{"compound": "rhombohedral yttrium oxyfluoride", "space_group": "R-3m", "method": "r2SCAN meta-GGA", "cell volume (hexagonal axes, 18 atoms) [Å³]": 236.0}
{"compound": "Y2Co9Ni6Cu2", "space_group": "R-3m", "method": "r2SCAN meta-GGA", "unit cell volume (hexagonal axes, 57 atoms) [Å³]": 714.2}
{"compound": "double perovskite Ca2CrWO6", "method": "r²SCAN+U", "unit cell volume (20 atoms) [Å³]": 227.2}
{"compound": "LaCu2BiO2Se2", "space_group": "P4mm", "method": "MS-B86bl", "unit-cell volume [Å³]": 142.4, "number of formula units Z": 1}
{"compound": "LaPd2Al", "space_group": "R-3m", "method": "r2SCAN meta-GGA", "unit cell volume (hexagonal axes, Z = 3) [Å³]": 250.9, "volume per atom [Å³]": 20.91}
{"compound": "ordered Hf0.75Zr0.25O2", "space_group": "P-1", "method": "HSE06 hybrid DFT", "conventional cell volume (24 atoms) [Å³]": 278.2, "volume per atom [Å³]": 11.59}
{"compound": "Y3N2", "space_group": "C2/m", "method": "DFT (PBEsol)", "unit cell volume (Z = 2) [Å³]": 179.1, "volume per atom [Å³]": 17.91}
{"compound": "SrPdNiGa5", "space_group": "Imm2", "method": "DFT (PBEsol)", "unit cell volume (16 atoms) [Å³]": 282.5}